Within r2SCAN meta-GGA, TaWMoN3 in R3 is found to have a cell volume V (hexagonal axes, 18 atoms) of 187.2 Å³ and a volume per atom of 10.40 Å³. Within r2SCAN meta-GGA, Y6PdIn2 in P-62m is found to have a unit cell volume of 254.9 Å³ and a number of atoms in the cell of 9. KSrBi in Pnma was studied in r²SCAN+rVV10, where its volume of the unit cell equals 492.4 Å³ and its number of atoms in the cell equals 12. AlB3Sb2As2 in Pm was studied in r2SCAN meta-GGA, where its conventional cell volume equals 296.5 Å³, its number of atoms in the cell equals 16 and its volume per atom equals 18.53 Å³. Within MACE-MPA-0 (machine-learned potential), Mg2ZnCd3O6 in Cm is found to have a cell volume (Z = 2) of 346.9 Å³. delta′-NbN in P6_3/mmc was studied in PET-OMat-S (machine-learned potential), where its cell volume V (4 atoms) equals 44.53 Å³. Ba4Al in I4/m was studied in DFT (PBEsol), where its unit-cell volume (10 atoms) equals 473.9 Å³. Within r2SCAN meta-GGA, Ca2HgTeO6 in P-1 is found to have a unit cell volume of 272.2 Å³ and a number of formula units Z of 2. AlTi4N5 in I4/mmm was studied in r2SCAN meta-GGA, where its volume of the unit cell equals 185.8 Å³ and its number of formula units Z equals 2. Within DFT (PBE), Ni7Sn4 in P-6m2 is found to have a unit cell volume of 163.8 Å³ and a number of formula units Z of 1. Within r2SCAN meta-GGA, BaIn2Ge2 in P-3m1 is found to have a conventional cell volume of 142.6 Å³ and a number of atoms in the cell of 5. La2Zn6SiGe in Amm2 was studied in N12, where its cell volume equals 369.9 Å³ and its number of formula units Z equals 2.